Calculated properties

compound  symmetry  theory  theoretical E_g^dir − E_g (mBJ) [eV]
ZnMoN2  P63mc  mBJ  1.21